{"formula": "Ba₂MnIrO₆", "sg": "#164", "xc": "r2SCAN+U", "cell volume [Å³]": 142.8, "number of atoms in the cell": 10, "volume per atom [Å³]": 14.28}
{"formula": "Sr₂Ni₂In", "sg": "#15", "xc": "DFT (PBE)", "cell volume [Å³]": 480.6, "number of formula units Z": 4, "volume per atom [Å³]": 24.03}
{"formula": "La2PtBi2", "sg": "P63/mmc", "xc": "SevenNet-l3i5 (machine-learned potential)", "unit cell volume (10 atoms) [Å³]": 312.6}
{"formula": "silicon(IV) oxide", "sg": "#122", "xc": "DFT (PBE)", "conventional cell volume [Å³]": 523.8, "number of formula units Z": 12}
{"formula": "Ca₆SnS₈", "sg": "#225", "xc": "DFT-LDA", "unit cell volume (60 atoms) [Å³]": 1369}
{"formula": "BeZnSe₂", "sg": "#31", "xc": "DFT (PBEsol)", "volume of the conventional unit cell [Å³]": 156.0, "number of atoms in the cell": 8}
{"formula": "LaAg₂Sn₂", "sg": "#139", "xc": "r2SCAN meta-GGA", "volume of the conventional unit cell (10 atoms) [Å³]": 246.9, "volume per atom [Å³]": 24.69}
{"formula": "MnCu₂Ga", "sg": "#123", "xc": "r2SCAN meta-GGA", "remark": "not the ground state", "cell volume V (Z = 1) [Å³]": 52.27}
{"formula": "CrMoSe4", "sg": "P-6m2", "xc": "r2SCAN+rVV10", "cell volume (Z = 1) [Å³]": 122.6}
{"formula": "Cs₃H₂F", "sg": "#71", "xc": "SCAN+rVV10", "conventional cell volume [Å³]": 349.9, "number of atoms in the cell": 12}
{"formula": "Cs3RbF4", "sg": "Im-3m", "xc": "SCAN", "cell volume [Å³]": 363.3, "number of formula units Z": 2, "volume per atom [Å³]": 22.70}
{"formula": "KVMoO₆", "sg": "#2", "xc": "r2SCAN+rVV10", "volume of the conventional unit cell (18 atoms) [Å³]": 258.3}
{"formula": "InGa4As5", "sg": "I-4", "xc": "WC", "conventional cell volume (20 atoms) [Å³]": 478.8}
{"formula": "Ta₂WGe₂", "sg": "#127", "xc": "SOGGA", "volume of the conventional unit cell (10 atoms) [Å³]": 157.5, "volume per atom [Å³]": 15.75}
{"formula": "Ba₃Hg₄Ge₂", "sg": "#12", "xc": "PET-MAD-S 1.6 (machine-learned potential)", "conventional cell volume (Z = 2) [Å³]": 563.0}
{"formula": "B4 magnesium monoxide", "xc": "DFT (PBE)", "cell volume V (Z = 2) [Å³]": 48.78}
{"formula": "ZrFePd", "sg": "#74", "xc": "DFT (PBE)", "cell volume V (Z = 4) [Å³]": 193.9}
{"formula": "BiHf₁₆Ti₅O₄₄", "sg": "#1", "xc": "r2SCAN meta-GGA", "unit-cell volume (132 atoms) [Å³]": 1460}
{"formula": "La₈As₃PSe₄", "sg": "#5", "xc": "DFT (PBEsol)", "unit cell volume (32 atoms) [Å³]": 886.1, "volume per atom [Å³]": 27.69}
{"formula": "NiMnO₂(OH)", "sg": "#36", "xc": "r2SCAN meta-GGA", "unit cell volume [Å³]": 218.6, "number of formula units Z": 4, "volume per atom [Å³]": 9.110}
{"formula": "Pt₂AgZn", "sg": "#123", "xc": "r2SCAN meta-GGA", "volume of the conventional unit cell (Z = 1) [Å³]": 60.64}
{"formula": "Mg2Si", "sg": "Fm-3m", "xc": "DFT-LDA", "unit cell volume [Å³]": 249.8, "number of atoms in the cell": 12, "volume per atom [Å³]": 20.82}
{"formula": "BiGeS₄", "sg": "#2", "xc": "r2SCAN+rVV10", "volume of the conventional unit cell (12 atoms) [Å³]": 317.0}
{"formula": "Mg₄BC", "sg": "#156", "xc": "r2SCAN meta-GGA", "unit-cell volume (Z = 1) [Å³]": 87.96, "volume per atom [Å³]": 14.66}
{"formula": "Ta₃Ru", "sg": "#223", "xc": "r2SCAN meta-GGA", "conventional cell volume [Å³]": 135.4, "number of atoms in the cell": 8, "volume per atom [Å³]": 16.92}
{"formula": "MnZrO₃", "sg": "#148", "xc": "PBE+U", "conventional cell volume (hexagonal axes, 30 atoms) [Å³]": 379.0}
{"formula": "LiSi₂P₃", "sg": "#44", "xc": "HSE06 hybrid DFT", "volume of the unit cell (12 atoms) [Å³]": 226.5}
{"formula": "In₈N₅P₃", "sg": "#156", "xc": "PET-OMat-S+D3(BJ) (machine-learned potential)", "volume of the conventional unit cell [Å³]": 304.5, "number of formula units Z": 1}
{"formula": "PtVMoSe₆", "sg": "#8", "xc": "rev-vdW-DF2", "volume of the conventional unit cell (Z = 2) [Å³]": 363.6, "volume per atom [Å³]": 20.20}
{"formula": "Ba₄Mg₄Pb₃Ge", "sg": "#107", "xc": "PET-OMAD-S (machine-learned potential)", "unit cell volume (24 atoms) [Å³]": 763.5}
{"formula": "gamma-indium sesquiselenide", "xc": "DFT (PBEsol)", "unit cell volume (Z = 6) [Å³]": 861.5, "volume per atom [Å³]": 28.72}
{"formula": "Rb₂TeSe₂", "sg": "#44", "xc": "r2SCAN+rVV10", "unit cell volume [Å³]": 331.5, "number of formula units Z": 2}